Compound; Space group; Theory; Unit-cell volume (12 atoms) [Å³]
SnSiS4; I-4; PET-OMAD-S (machine-learned potential); 297.9